Cd2CaAs2 (P-3m1), at 300 kelvin | r2SCAN | median MFP of heat-carrying phonons 39 nm | thermal-conductivity-weighted median phonon group velocity 2.2 km s⁻¹ | median relaxation time of heat-carrying phonons 16 ps
Bi2CuO4 (I4cm), at 600 K | r2SCAN | median MFP of heat-carrying phonons 19 nm | thermal-conductivity-weighted median phonon group velocity 2.1 km s⁻¹ | median relaxation time of heat-carrying phonons 9.4 ps
AuYO3 (P21/m), at 300 kelvin | r2SCAN | median MFP of heat-carrying phonons 45 nm | thermal-conductivity-weighted median phonon group velocity 2.8 km s⁻¹ | median relaxation time of heat-carrying phonons 16 ps
CuPtTeO6 (C2/c), at 600 K | r2SCAN | median MFP of heat-carrying phonons 18 nm | thermal-conductivity-weighted median phonon group velocity 2.8 km s⁻¹ | median relaxation time of heat-carrying phonons 5.8 ps
Al4GaP5 (Imm2), at 300 kelvin | r2SCAN | median MFP of heat-carrying phonons 320 nm | thermal-conductivity-weighted median phonon group velocity 3.8 km s⁻¹ | median relaxation time of heat-carrying phonons 80 ps
vanadium(IV) oxide (VO2) (I4/m), at 300 kelvin | r2SCAN+U | median MFP of heat-carrying phonons 72 nm | thermal-conductivity-weighted median phonon group velocity 4.2 km s⁻¹ | median relaxation time of heat-carrying phonons 13 ps
In3AsP2 (Cc), at 600 K | r2SCAN+rVV10 | median MFP of heat-carrying phonons 290 nm | thermal-conductivity-weighted median phonon group velocity 2.4 km s⁻¹ | median relaxation time of heat-carrying phonons 120 ps
MnSc2CrO6 (P21/c), at 600 K | r2SCAN+U | median MFP of heat-carrying phonons 15 nm | thermal-conductivity-weighted median phonon group velocity 4.2 km s⁻¹ | median relaxation time of heat-carrying phonons 2.9 ps
neodymium disulfide (NdS2) (P21/c), at 600 kelvin | r2SCAN | median MFP of heat-carrying phonons 9.7 nm | thermal-conductivity-weighted median phonon group velocity 2.5 km s⁻¹ | median relaxation time of heat-carrying phonons 3.8 ps
alpha-dicobalt diphosphate, at 300 kelvin | r2SCAN+U | median MFP of heat-carrying phonons 28 nm | thermal-conductivity-weighted median phonon group velocity 3.2 km s⁻¹ | median relaxation time of heat-carrying phonons 7.3 ps
BaTa2O6 (Pbam), at 300 K | r2SCAN | median MFP of heat-carrying phonons 7.7 nm | thermal-conductivity-weighted median phonon group velocity 2.7 km s⁻¹ | median relaxation time of heat-carrying phonons 2.9 ps
Cd5TeSe4 (P3m1), at 300 K | r2SCAN+rVV10 | median MFP of heat-carrying phonons 57 nm | thermal-conductivity-weighted median phonon group velocity 1.4 km s⁻¹ | median relaxation time of heat-carrying phonons 39 ps
Cr5ZnSe8 (F-43m), at 600 kelvin | r2SCAN | median MFP of heat-carrying phonons 32 nm | thermal-conductivity-weighted median phonon group velocity 2.4 km s⁻¹ | median relaxation time of heat-carrying phonons 10 ps
TaMnRuSn (F-43m), at 300 K | r2SCAN | median MFP of heat-carrying phonons 42 nm | thermal-conductivity-weighted median phonon group velocity 2.6 km s⁻¹ | median relaxation time of heat-carrying phonons 14 ps
double perovskite FeCoLa2O6 (R-3), at 300 kelvin | r2SCAN+U | median MFP of heat-carrying phonons 5.8 nm | thermal-conductivity-weighted median phonon group velocity 2.7 km s⁻¹ | median relaxation time of heat-carrying phonons 2.7 ps
LiRb2PO4 (Cmc21), at 300 kelvin | r2SCAN | median MFP of heat-carrying phonons 7.9 nm | thermal-conductivity-weighted median phonon group velocity 1.9 km s⁻¹ | median relaxation time of heat-carrying phonons 3.6 ps
ThMnSe3 (Cmcm), at 300 kelvin | r2SCAN | median MFP of heat-carrying phonons 11 nm | thermal-conductivity-weighted median phonon group velocity 2.0 km s⁻¹ | median relaxation time of heat-carrying phonons 4.8 ps
erbium cobaltate perovskite, at 600 kelvin | r2SCAN+U | median MFP of heat-carrying phonons 33 nm | thermal-conductivity-weighted median phonon group velocity 3.1 km s⁻¹ | median relaxation time of heat-carrying phonons 8.2 ps
GaInBa2Se5 (Cmc21), at 300 kelvin | r2SCAN+rVV10 | median MFP of heat-carrying phonons 7.2 nm | thermal-conductivity-weighted median phonon group velocity 1.6 km s⁻¹ | median relaxation time of heat-carrying phonons 4.6 ps
ScMg2BiO6 (R3), at 600 kelvin | r2SCAN | median MFP of heat-carrying phonons 37 nm | thermal-conductivity-weighted median phonon group velocity 3.6 km s⁻¹ | median relaxation time of heat-carrying phonons 7.8 ps
VPtO4 (I41md), at 300 kelvin | r2SCAN | median MFP of heat-carrying phonons 82 nm | thermal-conductivity-weighted median phonon group velocity 3.6 km s⁻¹ | median relaxation time of heat-carrying phonons 18 ps
farringtonite (magnesium orthophosphate), at 600 kelvin | r2SCAN | median MFP of heat-carrying phonons 11 nm | thermal-conductivity-weighted median phonon group velocity 3.6 km s⁻¹ | median relaxation time of heat-carrying phonons 2.9 ps
CeLa2Cs2S6 (C2/m), at 600 kelvin | r2SCAN+rVV10 | median MFP of heat-carrying phonons 5.4 nm | thermal-conductivity-weighted median phonon group velocity 2.0 km s⁻¹ | median relaxation time of heat-carrying phonons 3.2 ps
Ba6TeSe2S3 (C2/m), at 300 K | r2SCAN+rVV10 | median MFP of heat-carrying phonons 41 nm | thermal-conductivity-weighted median phonon group velocity 1.8 km s⁻¹ | median relaxation time of heat-carrying phonons 21 ps
Cu2SrO3 (Cmmm), at 600 kelvin | r2SCAN | median MFP of heat-carrying phonons 7.9 nm | thermal-conductivity-weighted median phonon group velocity 3.2 km s⁻¹ | median relaxation time of heat-carrying phonons 2.7 ps
GaCdSbS (R3m), at 600 kelvin | r2SCAN+rVV10 | median MFP of heat-carrying phonons 59 nm | thermal-conductivity-weighted median phonon group velocity 2.1 km s⁻¹ | median relaxation time of heat-carrying phonons 26 ps
Nb2Ru3Ge2 (R3m), at 300 K | r2SCAN | median MFP of heat-carrying phonons 30 nm | thermal-conductivity-weighted median phonon group velocity 2.8 km s⁻¹ | median relaxation time of heat-carrying phonons 11 ps
Ba2ZnTeO6 (Fm-3m), at 300 K | r2SCAN | median MFP of heat-carrying phonons 16 nm | thermal-conductivity-weighted median phonon group velocity 3.0 km s⁻¹ | median relaxation time of heat-carrying phonons 5.3 ps
BaCuScTe2Se (Cmcm), at 600 K | r2SCAN+rVV10 | median MFP of heat-carrying phonons 13 nm | thermal-conductivity-weighted median phonon group velocity 2.0 km s⁻¹ | median relaxation time of heat-carrying phonons 6.4 ps
CuAgF6 (P312), at 600 kelvin | r2SCAN | median MFP of heat-carrying phonons 15 nm | thermal-conductivity-weighted median phonon group velocity 2.7 km s⁻¹ | median relaxation time of heat-carrying phonons 5.0 ps
distrontium zinc disilicate (Sr2ZnSi2O7) (P-421m), at 300 kelvin | r2SCAN | median MFP of heat-carrying phonons 37 nm | thermal-conductivity-weighted median phonon group velocity 3.1 km s⁻¹ | median relaxation time of heat-carrying phonons 12 ps
MnCaOSe (Cmc21), at 300 kelvin | r2SCAN | median MFP of heat-carrying phonons 29 nm | thermal-conductivity-weighted median phonon group velocity 2.4 km s⁻¹ | median relaxation time of heat-carrying phonons 12 ps